{"compound": "orthorhombic LaWO₄Cl", "space_group": "Pnma, #62", "method": "r²SCAN shifted to the HSE06 gap", "photon energy at which the direct absorption coefficient reaches 1 μm⁻¹ [eV]": 5.09, "calculated optical absorption onset relative to Eg [eV]": 0.36, "photon energy at which the direct absorption coefficient reaches 10 μm⁻¹ [eV]": 5.66, "coefficient of direct absorption for 589 nm light [per μm]": 0.00, "theoretical maximum power conversion efficiency of a 0.5 μm thick solar cell from direct absorption [%]": 0.0}
{"compound": "monoclinic Sr₃La₂UN₆", "space_group": "C2/m, #12", "method": "DFT-r2SCAN", "convex hull distance ΔE_hull [meV atom⁻¹]": 0.0, "cohesive energy [eV atom⁻¹]": 5.34, "theoretical density [g/cm3]": 6.74, "spin-orbit-corrected formation energy per atom [eV atom⁻¹]": -1.409}
{"compound": "tetragonal AgAlGeO₄(112) slab", "space_group": "I4̄, #82", "system": "terminated by half a layer of O over AgAlGe, from the bulk band edges", "method": "DFT-HSE06", "surface EA [eV]": 3.83}
{"compound": "monoclinic Ba₃Ca₂As₄", "space_group": "C2/m, #12", "method": "r²SCAN+rVV10", "As–As nearest-neighbor distance [Å]": 2.50, "shortest Ca–As bond length [Å]": 2.83, "shortest Ba–As bond length [Å]": 3.22}
{"compound": "P42/n Zr3Si(110) on F-43m AlP(110)", "method": "r²SCAN+rVV10", "minimum interfacial distance [Å]": 2.50, "interface dipole [eV]": -0.89}
{"compound": "monoclinic La₂CuSn", "space_group": "P2₁/m, #11", "method": "DFT-r2SCAN", "T_MFA [K]": 245, "bandwidth of spin-wave excitations [meV]": 402}
{"compound": "KAg3Te2", "space_group": "C2/m", "method": "r²SCAN+rVV10", "convex hull distance ΔE_hull [meV atom⁻¹]": 0.0, "cohesive energy [eV atom⁻¹]": 3.01, "theoretical density [g/cm3]": 6.32, "spin-orbit-corrected formation energy per atom [eV atom⁻¹]": -0.431}
{"compound": "rhombohedral Rb₂Pu(BO₃)₂", "space_group": "R3̄m, #166", "method": "r²SCAN+U", "electric field gradient Vzz at Rb [×10²¹ V/m²]": 4.09, "EFG asymmetry parameter η at the Rb site": 0.02, "magnitude of the Rb quadrupole coupling constant [MHz]": 13.2, "position of the highest-frequency peak in the rubidium NQR spectrum [MHz]": 6.60, "electric field gradient Vzz at B [×10²¹ V/m²]": 2.67, "EFG asymmetry parameter η at the B site": 0.01}
{"compound": "orthorhombic Y₃MgPd₂CuAl₂", "space_group": "Amm2, #38", "method": "DFT-r2SCAN", "elastic stiffness constant C44 [GPa]": 34.1, "elastic stiffness constant C55 [GPa]": 51.0, "elastic stiffness constant C66 [GPa]": 53.2}
{"compound": "hexagonal ordered W₀.₅Mo₀.₅Se₂", "space_group": "P6̄m2, #187", "system": "holes", "method": "HSE06+SOC", "Seebeck coefficient (1e+18 cm⁻³ doping, 900 K) [μV/K]": 618, "Seebeck coefficient (1e+19 cm⁻³ doping, 900 K) [μV/K]": 427, "Seebeck coefficient (1e+20 cm⁻³ doping, 900 K) [μV/K]": 235, "Seebeck coefficient (1e+21 cm⁻³ doping, 900 K) [μV/K]": 84}
{"compound": "tetragonal CrPt₄PdP", "space_group": "P4/mmm, #123", "method": "PET-OMat-S (machine-learned potential)", "volume per atom [Å^3/atom]": 15.3}
{"compound": "AgAlS2", "space_group": "P3m1", "system": "+1.5% shear strain between [1-100] and [0001]", "method": "DFT-HSE06", "average nearest-neighbour interatomic distance [Å]": 2.409, "shortest bond length from S to its first coordination sphere [Å]": 2.372, "longest S bond length in the first coordination shell [Å]": 2.716}
{"compound": "KDyTe2", "space_group": "R-3m", "method": "MACE-MPA-0 (machine-learned potential)", "formation energy per atom [eV atom⁻¹]": -1.43}
{"compound": "HfNbTe4", "space_group": "P-3m1", "method": "r²SCAN+rVV10", "volume per atom [Å^3/atom]": 28.8}
{"compound": "Ge₀.₆₂₅Mg₀.₃₇₅Se", "space_group": "Pnma, #62", "system": "random alloy", "method": "r²SCAN+rVV10", "remark": "The semilocal gap was 0.12 eV narrower at other k-points than at the end members' valleys, so the gap is too wide by about that", "ΔE_mix [meV atom⁻¹]": 57.5, "enthalpic interaction parameter [eV per shared site]": 0.491, "theoretical density [g/cm3]": 5.10, "relative volume of mixing ΔV_mix/V_Vegard [%]": -3.0}
{"compound": "hexagonal YPd₂B", "space_group": "P6₂22, #180", "method": "DFT-r2SCAN", "Bader partial charge averaged over Y sites [e]": 1.80, "Bader partial charge averaged over Pd sites [e]": -0.85, "Bader partial charge averaged over B sites [e]": -0.10}
{"compound": "orthorhombic Ta₄CoC₂", "space_group": "Cmcm, #63", "method": "DFT-r2SCAN", "slope of ln(magnetic moment) vs. ln(volume)": 3.64, "bulk modulus (K) [GPa]": 268}
{"compound": "CuAlO₂(011̄2) [R3̄m]/BaSe(100) [Fm3̄m] heterostructure", "method": "r²SCAN+rVV10 with HSE06 band edges", "valence band offset ΔEv (positive if lower in BaSe) [eV]": -0.51, "conduction band offset ΔEc (positive if lower in BaSe) [eV]": 0.32}
{"compound": "NbV8Al2", "space_group": "C2/m", "method": "DFT-r2SCAN", "elastic stiffness constant C46 [GPa]": -4.5}
{"compound": "Fe2PdB2", "space_group": "P4/mbm", "method": "HISS", "calculated band gap [eV]": 0.00}
{"compound": "cubic PbZrO3", "space_group": "Pm-3m", "method": "DFT-HSE06", "clamped-ion dielectric permittivity ε(∞)": 5.72, "refractive index": 2.39, "birefringence δ": 0.000, "normal-incidence reflectance below the band gap": 0.168, "electronic contribution to the polarizability [Å³ per formula unit]": 10.5, "lab value": "PbZrO3 (Pbam): electronic permittivity = 4.8, refractive index = 2.16 (at 589 nm, least principal value)"}
{"compound": "Sb15IF48", "space_group": "Cm", "system": "(010) surface", "method": "r²SCAN+rVV10", "surface energy γ [J m⁻²]": 0.42}
{"compound": "CaAu2Si2", "space_group": "I4/mmm", "method": "DFT-r2SCAN", "superconducting energy gap [meV]": 0.020, "London penetration length [nm]": 41, "ξ [nm]": 7200, "electronic specific heat coefficient γ including electron-phonon enhancement [mJ/(K² mol of formula units)]": 4.1, "density of states at the Fermi level for both spins [per eV per atom]": 0.25, "free-carrier plasma frequency [eV]": 5.7}
{"compound": "CoAgAu5", "space_group": "R3m", "system": "spins alternating (11-20) planes", "method": "v2-sregTM", "D(E) averaged from about 0.4 eV below to about 0.4 eV above EF [states/eV per atom]": 0.439, "maximum atom-resolved spin moment [μ_B]": 1.944}